Simulation summary

CuPt-ordered GaAlAs2 in R3m by r²SCAN with independent particles and HSE06's gap, where absorption reaches 1 per μm -> absorption onset (α = 1 μm⁻¹) 1.78 eV
Mg3Mo2O7 in Cc by r²SCAN+U with independent particles and r²SCAN+U's gap, where absorption reaches 1 per μm (remark: by direct transitions alone, 0.18 eV above the indirect gap) -> absorption onset (α = 1 μm⁻¹) 1.20 eV
Ga3BN4 in Cm by r²SCAN with independent particles and HSE06's gap, where absorption reaches 1 per μm -> absorption onset (α = 1 μm⁻¹) 3.75 eV
KAlTe2 in I4/mcm, gap: HSE06, wavelength: 589, thickness: 500 by r²SCAN with independent particles and HSE06's gap, where absorption reaches 1 per μm (remark: 0.67 eV above the gap) -> absorption onset (α = 1 μm⁻¹) 3.23 eV
Na6BP(PO4)2 in #44 by r²SCAN with independent particles and HSE06's gap, where absorption reaches 1 per μm -> absorption onset (α = 1 μm⁻¹) 1.30 eV